NiAs-type baria in P6$_3$/mmc, under biaxial strain of -1% in the (0001) plane / r2SCAN / static dielectric constant 22 [measured: unstrained BaO (Fm-3m): static permittivity 34 (at 248 and 333 K, 600 MHz)]
ZnInGaSe4 in I-4 / PBEsol (remark: doubtful) / static dielectric constant 12
In2Ga3AlP6 in P3m1 / PBEsol (remark: doubtful) / static dielectric constant 13
ordered Sn$_{0.5}$Si$_{0.5}$O$_2$ in I4$_1$md / PBEsol / static dielectric constant 47
Al2S3 in R3 / PBEsol / static dielectric constant 9
LiPa$_3$S$_8$ in Amm2 / r²SCAN+rVV10 / static dielectric constant 32
KLi$_6$BiO$_6$ in R$\bar{3}$m, +1.5% strain applied along the [1$\bar{1}$00] axis / PBE / static dielectric constant 11
VO2F in Cc / r2SCAN / static dielectric constant 17
strontium titanium trioxide (SrTiO$_3$) in R3m / PBEsol / static dielectric constant 423 [measured: SrTiO3 (cubic, Pm-3m): static permittivity 310]
rhombohedral barium metatitanate / PBE / static dielectric constant 31 [measured: static permittivity 500 (trigonal perovskite, 173 to 203 K, approximate, below 100 MHz)]
Sc$_3$Ga$_2$AlN$_6$ in Cm, under biaxial strain of -0.8% in the (100) plane / PBE / static dielectric constant 13
α-Si3N4 in P31c, -2.4% biaxial strain in the (0001) plane / PBEsol / static dielectric constant 8 [measured: unstrained Si3N4 (α, P31c): static permittivity 7.68 (CVD, at 35 GHz, density 3.15 g/cm3)]
MgZnO2 in P3m1, -1% uniaxial strain along [0001] / PBE / static dielectric constant 8